Computed values

Crystal & Space group & Theory & Result \\
\hline
trigonal ZnSnN2 (zinc tin nitride) & P3m1, No. 156 & SevenNet-l3i5 (machine-learned potential) & cell volume V (4 atoms) 56.47 Å³ \\
orthorhombic Tc2NbGe & Cmcm, No. 63 & r²SCAN & cell volume V (Z = 4) 238.7 Å³; volume per atom 14.92 Å³ \\
C15 Al2Sc & - & RPBE & cell volume V 446.6 Å³; number of formula units Z 8 \\
rhombohedral Zr2B & R3m, No. 160 & r2SCAN+SOC & cell volume V (hexagonal axes, Z = 6) 307.7 Å³ \\